r2SCAN meta-GGA gives V2MnRu5 (I4/mmm) a unit cell volume (Z = 2) of 214.9 Å³ and a volume per atom of 13.43 Å³.
r2SCAN meta-GGA gives Rb2TlSbO4 (Imm2) a unit cell volume (16 atoms) of 356.2 Å³ and a volume per atom of 22.26 Å³.
PET-OMat-S (machine-learned potential) predicts that CrNi4 (I4/m) has a unit cell volume of 107.9 Å³ and a number of formula units Z of 2.
r2SCAN meta-GGA gives CoRhO4 (Fdd2) a unit cell volume (Z = 8) of 452.6 Å³.
DFT (PBEsol) gives Y4RuCo (I422) a unit cell volume of 275.0 Å³ and a number of formula units Z of 2.
r2SCAN meta-GGA predicts that MnFeCo (I4mm) has a unit cell volume (Z = 2) of 73.26 Å³ and a volume per atom of 12.21 Å³.
SOGGA predicts that Y3Ag2In (P4/mmm) has a unit cell volume (Z = 1) of 142.0 Å³.
SCAN predicts that HfTiCN (Pmma) has a unit cell volume (8 atoms) of 87.61 Å³.
PET-MAD-S 1.6 (machine-learned potential) predicts that WPS5 (C2/c) has a unit cell volume (Z = 4) of 601.7 Å³.
r²SCAN+rVV10 gives LaIBr2 (Pmmn) a unit cell volume of 297.1 Å³ and a number of atoms in the cell of 8.
r2SCAN meta-GGA predicts that LaNiN (P42/mmc) has a unit cell volume (6 atoms) of 98.64 Å³.
RPBE predicts that monoclinic copper germanium sulphide has a unit cell volume (24 atoms) of 470.6 Å³ and a volume per atom of 19.61 Å³.
r2SCAN meta-GGA gives DyAuIn (P-62m) a unit cell volume of 203.9 Å³ and a number of formula units Z of 3.
LAK predicts that Pt2CuIn (I4/mmm) has a unit cell volume (Z = 2) of 129.9 Å³.
DFT (PBEsol) gives MgTaPt2 (P4/mmm) a unit cell volume of 62.71 Å³, a number of atoms in the cell of 4 and a volume per atom of 15.68 Å³.
r2SCAN meta-GGA gives alpha-vanadium oxysulfate a unit cell volume (Z = 2) of 154.6 Å³ and a volume per atom of 11.04 Å³.
r2SCAN meta-GGA predicts that Ba2CrZn2As2O2 (I4/mmm) has a unit cell volume of 345.8 Å³ and a number of atoms in the cell of 18.
HSE06 hybrid DFT predicts that hexagonal close-packed yttrium has a unit cell volume of 67.40 Å³ and a number of atoms in the cell of 2.
r2SCAN meta-GGA gives LaYSi (P4/nmm) a unit cell volume of 169.9 Å³ and a number of formula units Z of 2.
DFT (PBEsol) predicts that SnZn6S7 (R3m) has a unit cell volume (hexagonal axes, 42 atoms) of 865.4 Å³ and a volume per atom of 20.60 Å³.
HSE06 hybrid DFT gives Fe7Ru (Fm-3m) a unit cell volume (Z = 4) of 419.6 Å³.
GAM gives LiIrSe2 (P-3m1) a unit cell volume of 76.93 Å³ and a number of formula units Z of 1.
r2SCAN meta-GGA gives Ca3La3Rh3PdPt2 (C2) a unit cell volume (Z = 2) of 559.8 Å³ and a volume per atom of 23.32 Å³.
HSE06+D3 gives Ag2InGaS4 (I-4) a unit cell volume of 356.5 Å³ and a number of atoms in the cell of 16.
r2SCAN meta-GGA gives cubic AlBiO3 a unit cell volume (Z = 1) of 53.04 Å³.
SevenNet-l3i5 (machine-learned potential) gives La2YIn3Se4S2 (P-1) a unit cell volume (Z = 1) of 367.8 Å³ and a volume per atom of 30.65 Å³.
r²SCAN+D3 gives trinickel boride (Pnma) a unit cell volume of 144.3 Å³ and a number of formula units Z of 4.
r2SCAN meta-GGA gives KLaVO4 (P4/nmm) a unit cell volume of 193.8 Å³ and a number of formula units Z of 2.
MACE-MPA-0 (machine-learned potential) predicts that niobia (I4/mmm) has a unit cell volume (Z = 2) of 272.3 Å³.
PET-OMat-S (machine-learned potential) predicts that Sc4InN5 (I4/m) has a unit cell volume of 236.6 Å³ and a number of formula units Z of 2.
optB88-vdW predicts that ordered PtGe0.5Sn0.5 (Pmmn) has a unit cell volume of 157.8 Å³, a number of atoms in the cell of 8 and a volume per atom of 19.72 Å³.
PBE+U gives Ag2CdFeF7 (Imma) a unit cell volume (Z = 4) of 680.2 Å³ and a volume per atom of 15.46 Å³.